Simulation summary

hexagonal EuIn2As2 (P6_3/mmc, no. 194) / LDA / cell volume V (Z = 2): 259.2 Å³
K4Pd2Sn9 (I4mm) / PBE / unit cell volume: 1071 Å³ / number of formula units Z: 2
La2Co3Ga (R-3m) / MACE-MPA-0 (machine-learned potential) / cell volume V (hexagonal axes, 18 atoms): 308.4 Å³
triclinic K2FeCr2O8·2H2O (P-1, no. 2) / r2SCAN+U / unit cell volume: 234.7 Å³ / number of formula units Z: 1
hexagonal Ta2Ti2MoP5 (P-6m2, no. 187) / r2SCAN / volume of the unit cell: 154.8 Å³ / number of formula units Z: 1 / volume per atom: 15.48 Å³
orthorhombic GeTe3 (Pmm2, no. 25) / r2SCAN+rVV10 / conventional cell volume (4 atoms): 120.8 Å³ / volume per atom: 30.20 Å³
monoclinic InYAl2N4 (Cm, no. 8) / PBEsol / cell volume: 214.7 Å³ / number of atoms in the cell: 16
orthorhombic In2Ga2NP2As (Pmm2, no. 25) / PET-OMAD-S (machine-learned potential) / volume of the unit cell: 164.4 Å³ / number of formula units Z: 1
orthorhombic NbPSe (Immm, no. 71) / PET-MAD-S 1.6 (machine-learned potential) / unit-cell volume (Z = 4): 208.2 Å³
tetragonal ordered Hf0.5Ti0.5O2 (I-4m2, no. 119) / PBE / volume of the conventional unit cell: 155.1 Å³ / number of atoms in the cell: 12
rhombohedral Mg3HgZnS5 (R3m, no. 160) / SevenNet-l3i5 (machine-learned potential) / unit-cell volume (hexagonal axes, 30 atoms): 698.9 Å³ / volume per atom: 23.30 Å³
trigonal InAl2As3 (P3m1, no. 156) / LAK / unit-cell volume: 153.3 Å³ / number of atoms in the cell: 6 / volume per atom: 25.56 Å³
AuCuIn2Bi4 (P3m1) / BEEF-vdW / cell volume: 236.0 Å³ / number of atoms in the cell: 8
rhombohedral Cu5Ge (R32, no. 155) / PBEsol / unit-cell volume (hexagonal axes, 18 atoms): 213.7 Å³
rhombohedral CaSnN2 (R-3m, no. 166) / r2SCAN+rVV10 / volume of the unit cell (hexagonal axes, 12 atoms): 155.5 Å³
TiMoRu2Si2 (Pmc21) / PBE / volume of the unit cell (12 atoms): 172.2 Å³
rhombohedral B4C (R-3m) / RPBE / volume of the unit cell (hexagonal axes): 339.8 Å³ / number of formula units Z: 9 / volume per atom: 7.550 Å³
hexagonal Nb4Zn3 (P6/mmm, no. 191) / r2SCAN+rVV10 / volume of the unit cell (Z = 1): 111.5 Å³
α-zirconium oxide phosphate / r2SCAN / unit cell volume: 692.1 Å³ / number of atoms in the cell: 52
Sr2InMoO6 (P21/c) / r2SCAN+U / cell volume V (Z = 2): 265.6 Å³
orthorhombic KRbZnSnTe4 (I222, no. 23) / vdW-DF / unit-cell volume (Z = 2): 608.3 Å³
KInS2 (R3m) / PBEsol / volume of the unit cell (hexagonal axes): 282.8 Å³ / number of atoms in the cell: 12
orthorhombic CePd2Sn3 (Pbcm, no. 57) / r2SCAN / volume of the unit cell: 544.8 Å³ / number of formula units Z: 4
CoPd3Ge2Si2 (Pm) / PBEsol / cell volume V (Z = 1): 115.1 Å³